With DFT-r2SCAN, we obtain for RhSi in Pnma a volume of the unit cell (8 atoms) of 109.2 Å³ and a volume per atom of 13.65 Å³.
Calculations on ZnCd3S2Te2 in Cmm2 with DFT-PBEsol yield a volume of the unit cell of 441.5 Å³ and a number of atoms in the cell of 16.
Calculations on MnScF7 in P21 with r2SCAN+U yield a volume of the unit cell of 215.6 Å³ and a number of formula units Z of 2.
With DFT-PBEsol, we obtain for IrCo2Pt2 in P4/n a volume of the unit cell (20 atoms) of 262.1 Å³ and a volume per atom of 13.10 Å³.
Calculations on Ru5TaSi4 in P4/mmm with SCAN+rVV10 yield a volume of the unit cell (10 atoms) of 127.6 Å³ and a volume per atom of 12.76 Å³.
With r2SCAN+U+rVV10, we obtain for CoCa2O2Br2 in I4/mmm a volume of the unit cell of 254.5 Å³ and a number of formula units Z of 2.
With DFT-r2SCAN, we obtain for FeCoBi2O6 in P4mm a volume of the unit cell (Z = 1) of 131.2 Å³ and a volume per atom of 13.12 Å³.
With r2SCAN+rVV10, we obtain for Rb3SmCl6 in P21/c a volume of the unit cell of 674.4 Å³ and a number of formula units Z of 2.
With DFT-HSE06, we obtain for L12 AlCu3 a volume of the unit cell of 49.94 Å³ and a number of formula units Z of 1.
With PET-OMat-S (machine-learned potential), we obtain for Zr2TaGe6 in C222 a volume of the unit cell of 318.4 Å³ and a number of atoms in the cell of 18.
Calculations on BaNaAsF6 in P312 with DFT-r2SCAN yield a volume of the unit cell (9 atoms) of 155.6 Å³.
Calculations on Hf2Sc2O5Se2 in I4/mmm with DFT-PBEsol yield a volume of the unit cell (22 atoms) of 346.6 Å³.